Computed values

crystal, space group, functional, remark, result
Cu₂NiTe₄Zn, "I-42m, no. 121", r2SCAN+rVV10, -, volume of the unit cell 400.8 Å³; number of atoms in the cell 16
AlIn₄Sb₅, "Cm, no. 8", r²SCAN, -, volume of the unit cell 679.9 Å³; number of formula units Z 2; volume per atom 33.99 Å³
T2-Ta5B2Si, I4/mcm, GGA-PBEsol, -, volume of the unit cell (32 atoms) 440.1 Å³
F₂Li₂O₄PV, "P-1, no. 2", r2SCAN+U, -, volume of the unit cell 194.2 Å³; number of atoms in the cell 20
SrTl, Pm-3m, r²SCAN, -, volume of the unit cell 67.18 Å³; number of formula units Z 1
copper indium ditelluride, "P4/mmm, no. 123", PET-OMAD-S (machine-learned potential), -, volume of the unit cell 97.96 Å³; number of formula units Z 1
AlIn₃N₄, "P-43m, no. 215", RPBE, -, volume of the unit cell 118.5 Å³; number of formula units Z 1
Ni6Co5Pt, Pm, GGA-PBEsol, -, volume of the unit cell 130.6 Å³; number of atoms in the cell 12; volume per atom 10.88 Å³
AuMgPdZn, "F-43m, no. 216", MACE-MPA-0 (machine-learned potential), -, volume of the unit cell (16 atoms) 256.9 Å³; volume per atom 16.06 Å³
Al₄GaInN₄P₂, "Cm, no. 8", r²SCAN, -, volume of the unit cell 346.1 Å³; number of formula units Z 2
Cl₈O₂Se₂Sn, "C2/c, no. 15", r2SCAN+rVV10, -, volume of the unit cell (Z = 4) 1327 Å³
Ca₂O₅Sc₂, "Cmcm, no. 63", r2SCAN+rVV10, -, volume of the unit cell 441.7 Å³; number of formula units Z 4
Co₂GeY, "Cmcm, no. 63", r²SCAN, doubtful, volume of the unit cell 258.0 Å³; number of atoms in the cell 16
LiSbTe₂, "R-3m, no. 166", PET-OMat-S (machine-learned potential), -, "volume of the unit cell (hexagonal axes, Z = 3) 345.3 Å³; volume per atom 28.77 Å³"
LiN, "Immm, no. 71", r²SCAN, -, volume of the unit cell 145.4 Å³; number of atoms in the cell 16
AgGa₃In₂S₄Se₄, "P2, no. 3", r²SCAN, -, volume of the unit cell (14 atoms) 349.9 Å³